{"compound": "La2 Ni2 O5", "space_group": "P42/m, No. 84", "method": "r2SCAN+U", "elastic tensor component C16 [GPa]": 23.7}
{"compound": "Cu2 O7 Se2", "space_group": "Pba2, No. 32", "method": "r2SCAN+rVV10", "elastic tensor component C44 [GPa]": 22.1, "elastic tensor component C55 [GPa]": 9.7, "elastic tensor component C66 [GPa]": 68.4}
{"compound": "Co1 Dy1 Ga5", "space_group": "P4/mmm, No. 123", "method": "DFT-r2SCAN", "elastic tensor component C11 [GPa]": 195, "elastic tensor component C12 [GPa]": 40.1, "elastic tensor component C13 [GPa]": 56.0, "elastic tensor component C33 [GPa]": 192, "elastic tensor component C44 [GPa]": 58.7, "elastic tensor component C66 [GPa]": 54.6}
{"compound": "Ru1 Ta6 W3", "space_group": "P21/m, No. 11", "method": "DFT-r2SCAN", "elastic tensor component C11 [GPa]": 360, "elastic tensor component C12 [GPa]": 197, "elastic tensor component C13 [GPa]": 193, "elastic tensor component C22 [GPa]": 356, "elastic tensor component C23 [GPa]": 200, "elastic tensor component C33 [GPa]": 360}
{"compound": "SbP2O7", "space_group": "P21/c", "method": "DFT-r2SCAN", "elastic tensor component C46 [GPa]": -1.1}
{"compound": "Cu2MnTe2", "space_group": "F-43m", "method": "DFT-r2SCAN", "elastic tensor component C11 [GPa]": 77.1, "elastic tensor component C12 [GPa]": 57.2, "elastic tensor component C44 [GPa]": 37.6}
{"compound": "Ba1 Bi1 La1 O6 Sr1", "space_group": "P-1, No. 2", "method": "DFT-r2SCAN", "elastic tensor component C11 [GPa]": 179, "elastic tensor component C12 [GPa]": 99.0, "elastic tensor component C13 [GPa]": 76.7, "elastic tensor component C22 [GPa]": 180, "elastic tensor component C23 [GPa]": 69.4, "elastic tensor component C33 [GPa]": 196}
{"compound": "Pt1 Se7 Ta2", "space_group": "C2/m, No. 12", "method": "r2SCAN+rVV10", "elastic tensor component C46 [GPa]": -8.1}
{"compound": "(C10H6)(C8H4N2)", "space_group": "P-1", "method": "r2SCAN+rVV10", "elastic tensor component C11 [GPa]": 14.4, "elastic tensor component C12 [GPa]": 9.9, "elastic tensor component C13 [GPa]": 11.8, "elastic tensor component C22 [GPa]": 25.1, "elastic tensor component C23 [GPa]": 18.4, "elastic tensor component C33 [GPa]": 24.8}
{"compound": "Ba8Au3N", "space_group": "C222", "method": "DFT-r2SCAN", "elastic tensor component C44 [GPa]": 6.2, "elastic tensor component C55 [GPa]": 9.4, "elastic tensor component C66 [GPa]": 8.1}
{"compound": "chervetite (Pb2V2O7)", "method": "DFT-r2SCAN", "elastic tensor component C46 [GPa]": 5.0}
{"compound": "As2 Ba3 P2 Zn2", "space_group": "C2/m, No. 12", "method": "r2SCAN+rVV10", "elastic tensor component C46 [GPa]": 6.9}
{"compound": "Fe2 O1 S2 Sr1", "space_group": "Pmmn, No. 59", "method": "DFT-r2SCAN", "elastic tensor component C11 [GPa]": 120, "elastic tensor component C12 [GPa]": 42.2, "elastic tensor component C13 [GPa]": 33.2, "elastic tensor component C22 [GPa]": 95.6, "elastic tensor component C23 [GPa]": 41.0, "elastic tensor component C33 [GPa]": 97.2}
{"compound": "Rb2(NH3)2C2", "space_group": "C2/m, No. 12", "method": "DFT-r2SCAN", "elastic tensor component C44 [GPa]": 8.4, "elastic tensor component C55 [GPa]": 7.5, "elastic tensor component C66 [GPa]": 13.9, "elastic tensor component C15 [GPa]": 3.3, "elastic tensor component C25 [GPa]": -0.3, "elastic tensor component C35 [GPa]": 1.2}
{"compound": "BaMg5Ga2", "space_group": "Immm", "method": "DFT-r2SCAN", "elastic tensor component C44 [GPa]": 13.6, "elastic tensor component C55 [GPa]": 37.5, "elastic tensor component C66 [GPa]": 39.4}
{"compound": "C12H12Ho2N2O16", "space_group": "P-1, No. 2", "method": "r2SCAN+rVV10", "elastic tensor component C24 [GPa]": 7.5, "elastic tensor component C25 [GPa]": -15.8, "elastic tensor component C26 [GPa]": -14.0, "elastic tensor component C34 [GPa]": 2.5, "elastic tensor component C35 [GPa]": -20.4, "elastic tensor component C36 [GPa]": 9.7}
{"compound": "Ag3 Al2 Au3", "space_group": "P-62m, No. 189", "method": "DFT-r2SCAN", "elastic tensor component C11 [GPa]": 166, "elastic tensor component C12 [GPa]": 94.8, "elastic tensor component C13 [GPa]": 103, "elastic tensor component C33 [GPa]": 203, "elastic tensor component C44 [GPa]": 41.8}
{"compound": "C4H18B12", "space_group": "C2/c, No. 15", "method": "r2SCAN+rVV10", "elastic tensor component C11 [GPa]": 23.1, "elastic tensor component C12 [GPa]": 1.7, "elastic tensor component C13 [GPa]": 7.0, "elastic tensor component C22 [GPa]": 18.8, "elastic tensor component C23 [GPa]": 2.2, "elastic tensor component C33 [GPa]": 17.8}
{"compound": "Cu1 La2 O6 Zn1", "space_group": "R-3, No. 148", "method": "DFT-r2SCAN", "elastic tensor component C11 [GPa]": 220, "elastic tensor component C12 [GPa]": 137, "elastic tensor component C33 [GPa]": 262, "elastic tensor component C44 [GPa]": 64.5}
{"compound": "15R-BaMnO3", "method": "r2SCAN+U", "elastic tensor component C11 [GPa]": 197, "elastic tensor component C12 [GPa]": 69.0, "elastic tensor component C13 [GPa]": 42.6, "elastic tensor component C33 [GPa]": 276, "elastic tensor component C44 [GPa]": 25.7, "elastic tensor component C14 [GPa]": 1.3}
{"compound": "Ga4 Mg1 Mn1 Se8", "space_group": "C2, No. 5", "method": "r2SCAN+rVV10", "elastic tensor component C46 [GPa]": 0.0}
{"compound": "B1 N4 Zr5", "space_group": "I4/m, No. 87", "method": "DFT-r2SCAN", "elastic tensor component C16 [GPa]": 19.9}
{"compound": "BaLa2CoO5", "space_group": "Immm", "method": "r2SCAN+U", "elastic tensor component C44 [GPa]": 31.1, "elastic tensor component C55 [GPa]": 68.2, "elastic tensor component C66 [GPa]": 29.4}
{"compound": "Sc8P3NS4", "space_group": "R-3m", "method": "DFT-r2SCAN", "elastic tensor component C11 [GPa]": 213, "elastic tensor component C12 [GPa]": 55.1, "elastic tensor component C13 [GPa]": 64.8, "elastic tensor component C33 [GPa]": 191, "elastic tensor component C44 [GPa]": 87.7, "elastic tensor component C14 [GPa]": -17.2}